Simulation summary

Crystal	Theory	μ_spin(Co) [μB]
orthorhombic dicobalt silicide	LDA	0.19